DFT results

Crystal & Symmetry & Case & Theory & Remark & Result \\
\hline
Al$_{2}$CaO$_{6}$Si & Cc, #9 & Si vacancy (VSi) & r²SCAN with HSE06 band edges & further charges may be stable & N$_{unpaired}$ (q = -4) 0.00 \\
La$_{2}$MnNi$_{3}$Sn$_{4}$ & P$\bar{4}$m2, #115 & - & PBEsol & not the ground state & V/N 20.3 Å3/atom \\
Y2Ru4IrB4 & Fmmm & (010) surface, ending in half a plane of Y2Ir over 2 B & r2SCAN & - & average surface stress (f$_{xx}$ + f$_{yy}$)/2 (positive in tension) 0.5 N/m \\
MgSiAs$_{2}$(001) (I$\bar{4}$2d) on a Si(100) (Fd$\bar{3}$m) substrate, lattice match 3 & - & - & HSE06 & this method missed its lab check & valence-band edge of MgSiAs$_{2}$ above that of Si -0.53 eV; conduction-band edge of MgSiAs$_{2}$ above that of Si 0.09 eV \\
a-W–Hf–B (52 at.% W, 8 at.% Hf and 40 at.% B) & - & - & r2SCAN & a learned potential made the glass & KG electrical resistivity at 300 K 183 μΩ-cm \\
As$_{2}$Ga$_{3}$InN$_{2}$ & R3m, #160 & (11$\bar{2}$0) face, 3.6 Å film & PET-MAD-S 1.6 (machine-learned potential) & - & surface energy σ 0.06 J/m2 \\
Au$_{2}$Y$_{3}$Zn & - & (110) slab, about 13 Å thick & PBEsol & - & length of lattice vector a 5.007 Å; cell length b 10.60 Å; mean nearest-neighbour distance 2.976 Å; geometric thickness (center to center of the outermost atoms) 10.09 Å \\
AlInN$_{2}$ & Pmc2$_{1}$, #26 & (0 1 0) face, outermost layer InN, subsurface Al & r2SCAN & - & theoretical surface band gap 1.34 eV \\
EuCdB5O10 & P21/c & - & r2SCAN & - & formation enthalpy -2.60 eV/atom \\
GeNiTa$_{2}$ & P2$_{1}$/m, #11 & - & r2SCAN & - & magnitude of e²qQ/h at the Ge site 7.97 MHz; frequency of the uppermost Ge NQR line 1.33 MHz \\
Sn$_{3}$Y & Cmcm, #63 & - & r2SCAN & - & principal component of the electric field gradient at the yttrium site -1.07 ×10²¹ V/m²; EFG asymmetry parameter η at the Y site 0.66 \\
CaAg2Ga4 & C2/m & - & r2SCAN & - & mean Ca Bader volume 14.1 Å^3; mean Ag Bader volume 20.6 Å^3; mean Ga Bader volume 19.7 Å^3 \\
YPdGe3 & P2/m & - & r2SCAN & - & CIE L* 78; a* 1; CIE b* 1; C* 1 \\
Ni$_{2}$Sn$_{4}$Sr$_{3}$ & C2/m, #12 & - & r2SCAN & - & Bader partial charge averaged over Sr sites 1.34 e; Bader partial charge averaged over Ni sites -0.60 e; Bader partial charge averaged over Sn sites -0.71 e \\
CuFeBr4 & I-4 & - & r²SCAN+U+rVV10 & - & spacing between the uppermost valence band and the next one of like spin 0.00 eV \\
strontium nitride fluoride (Sr$_{2}$NF) & Fd$\bar{3}$m, #227 & substitutional S impurity at the F site (SF) & r²SCAN with HSE06 band edges & further charges may be stable & N$_{unpaired}$ (q = 0) 1; N$_{unpaired}$ (q = -1) 0.00 \\
Fe$_{2}$GaPd$_{6}$ & C2/m, #12 & - & r2SCAN & - & principal component of the electric field gradient at the iron site -5.06 ×10²¹ V/m²; EFG asymmetry parameter η at the Fe site 0.03; principal component of the electric field gradient at the gallium site 3.18 ×10²¹ V/m²; EFG asymmetry parameter η at the Ga site 0.60; magnitude of e²qQ/h at the Ga site 13.1 MHz; frequency of the uppermost Ga NQR line 6.95 MHz \\
KUBS4 & P21/m & - & r2SCAN & - & valence band effective density of states N$_{v}$ at 300 K 6e+20 cm^-3; spacing between the uppermost valence band and the next one of like spin 0.00 eV; energy separation between the spin-up and spin-down valence-band maxima 0.51 eV \\
Hf7ZrO16 & P-1 & self-trapped hole & r2SCAN & - & self-trapping energy 0.40 eV; energy level above the valence band maximum 1.36 eV; lattice deformation energy 0.96 eV \\
silver scandium gallium selenide Ag₂ScGaSe₄ & I4̄ & (101) surface, terminated by Ag over Se, from the bulk band edges & HSE06 & - & surface electron affinity χ 4.08 eV \\
Au$_{2}$GaInO$_{6}$ & C2/c, #15 & - & r2SCAN & - & electron band mass 1.10 m_e \\
TaTiRu10 & Imm2 & - & TM & - & theoretical E$_{g}$ 0.00 eV \\
Na$_{3}$O$_{8}$V$_{3}$ & C2/m, #12 & - & r²SCAN+U & - & spacing between the uppermost valence band and the next one of like spin 0.01 eV \\
Ca$_{2}$InSi$_{2}$ & Cmmm, #65 & - & r2SCAN & - & plasma energy 4.51 eV; square root of the mean-square Fermi velocity 7.28 ×10⁵ m/s; figure of merit ρ$_{0λ}$ 18.4 ×10⁻¹⁶ Ω m²; minimum plasma frequency 4.24 eV; maximum plasma frequency 4.89 eV; best-axis ρλ 16.7 ×10⁻¹⁶ Ω m² \\
O$_{12}$SbSc$_{6}$ & R$\bar{3}$, #148 & - & r2SCAN & - & volumetric mass density 4.47 g/cc; energy above the convex hull of competing phases 52 meV atom⁻¹; cohesion energy 6.48 eV/atom; DOS at E$_{F}$ 0.41 per eV per atom \\
C15 LaMg$_{2}$ & - & (1 1 0) face, outermost layer half a layer of Mg, subsurface LaMg & r2SCAN & - & surface energy σ 0.93 J/m2 \\
CaH$_{6}$LuNa & P$\bar{6}$, #174 & - & PBEsol & - & static ε$_{r}$ 11.8 \\
IrPt & Pmma & on the lattice of CoPt & PBEsol & - & density of electronic states g(E) within roughly 0.2 eV on either side of the Fermi level 1.330 states/eV per atom \\
Ge$_{2}$SSc$_{6}$Te$_{3}$ & C2/m, #12 & - & r2SCAN & - & CIE L* 68; a* 4; CIE b* 3; C* 5 \\
F$_{6}$Mg$_{2}$Zn & Pnnm, #58 & holes & HSE06+SOC & The holes are so heavy that they may hop rather than move in bands, which the calculation assumes & Seebeck coefficient (1e+18 cm⁻³ doping, 900 K) 850 uV/K; Seebeck coefficient (1e+19 cm⁻³ doping, 900 K) 651 uV/K; Seebeck coefficient (1e+20 cm⁻³ doping, 900 K) 453 uV/K; Seebeck coefficient (1e+21 cm⁻³ doping, 900 K) 252 uV/K \\
BCTa$_{2}$ & Cmcm, #63 & (1 1 1) face & PBEsol & - & surface energy σ 2.56 J/m2 \\
Ge$_{2}$SSe & P4/mmm, #123 & - & r2SCAN & - & formation enthalpy -0.13 eV/atom \\